We ran r2SCAN+rVV10 on Y2Ga in Pnma and found that its total magnetic moment is 0.9 μB/formula unit.
When Rh$_3$CuO$_6$ in R3, #146 is calculated with r2SCAN+U, the total magnetic moment per formula unit is 2.0 μB.
We ran r2SCAN meta-GGA on Tc$_4$Cu$_3$O$_{12}$ in Im-3, #204 and found that its total magnetic moment per formula unit is 1.15 μB.
We ran optB86b-vdW on gamma′-Co$_4$N and found that its magnetic moment per formula unit is 6.18 μB.
We ran r2SCAN+rVV10 on SnGe$_3$Te$_4$ in R3m, #160 and found that its magnetic moment is 0.00 μB per formula unit.
We ran r2SCAN+rVV10 on Tl$_4$BrCl$_3$ in Pmmm, #47 and found that its net magnetic moment per f.u. is 0.00 Bohr magnetons.
When AuMnGe in Cmcm, #63 is calculated with r2SCAN meta-GGA, the net moment per formula unit is 0.00 μB.
When Ga$_2$Hf$_5$C$_3$ in R-3m, #166 is calculated with r2SCAN meta-GGA, the net magnetic moment is 0.00 μB/formula unit.
We ran r2SCAN meta-GGA on RbCd(CO3)F in P-6 and found that its net magnetic moment is 0.00 μB per formula unit.
We ran r2SCAN meta-GGA on Cd$_3$Y in Pm-3m, #221 and found that its total magnetic moment is 0.00 μB/formula unit.
We ran DFT (PBEsol) on PdFe$_5$ in P-3m1, #164 (remark: not the ground state) and found that its net magnetic moment per f.u. is 13.35 Bohr magnetons.
We ran r2SCAN meta-GGA on Sc$_2$ZnS$_4$ in P4/mmm, #123 and found that its net magnetic moment is 0.00 μB/formula unit.
When DyBi2O4Cl in P4/mmm is calculated with DFT (PBE) (remark: other calculations of this phase find no net moment), the total magnetic moment per formula unit is 5.01 μB.
We ran OFR2 on Ni$_2$VGe in I4/mmm, #139 (remark: another spin order may be lower) and found that its net magnetic moment is 0.99 μB per formula unit.
When SnMgN$_2$ in Pmc2$_1$, #26 is calculated with r2SCAN meta-GGA, the total magnetic moment is 0.00 μB per formula unit.
When InBa$_3$O in Pm-3m, #221 is calculated with r2SCAN meta-GGA, the total spin moment per formula unit is 0.8 μB.